According to r2SCAN shifted to the HSE06 gap, half-Heusler yttrium platinum antimonide has a refractive index in the long-wavelength limit of 4.00, an ε_inf of 16.0, a refractive index n (λ = 589 nm) of 4.79, an energy at which direct absorption first reaches 1 per micrometre of 0.85 eV, a calculated absorption threshold measured from the band-gap energy of 0.06 eV and an energy at which direct absorption first reaches 10 per micrometre of 1.55 eV. At the r2SCAN meta-GGA level, NbVAu in Cm shows a D(EF) of 0.72 per eV per atom. According to r2SCAN meta-GGA, Ba2Bi2Si4O13 in C2/c (600 K) has a frequency at 50% cumulative lattice thermal conductivity for 100 nm grains of 44 cm⁻¹ and a frequency at 90% cumulative lattice thermal conductivity for 100 nm grains of 422 cm⁻¹. At the mBJ level, Na2CaHfTe4 in P2/m (at 4 GPa) shows a calculated Eg^dir of 0.573 eV. At the r2SCAN + SOC level, electrons in CuAlSiSe4 in I-4 shows a S at carrier concentration 1e+18 cm⁻³ and T = 900 K of -712 μV/K, a S at carrier concentration 1e+19 cm⁻³ and T = 900 K of -514 μV/K, a S at carrier concentration 1e+20 cm⁻³ and T = 900 K of -318 μV/K and a S at carrier concentration 1e+21 cm⁻³ and T = 900 K of -148 μV/K. At the r2SCAN meta-GGA level, Sr2LaNbN4 in Pmn2_1 shows a phonon contribution to the Helmholtz free energy (T = 50 K) of 55 meV/atom, a phonon contribution to the Helmholtz free energy (T = 100 K) of 53 meV/atom, a phonon contribution to the Helmholtz free energy (T = 200 K) of 40 meV/atom, a phonon contribution to the Helmholtz free energy (T = 298 K) of 18 meV/atom, a phonon contribution to the Helmholtz free energy (T = 600 K) of -86 meV/atom and a phonon contribution to the Helmholtz free energy (T = 1000 K) of -281 meV/atom. At the r2SCAN meta-GGA level, the (111) surface of cubic ruthenium diselenide (top layer 3 Se, then Se) shows a vacuum work function of 5.4 eV. According to r2SCAN meta-GGA, La2Ag3Zn4Al in P-4m2 has an interband part of Im ε(ω) at a photon energy of 3 eV of 6.9 and an interband part of Im ε(ω) at a photon energy of 5 eV of 6.3.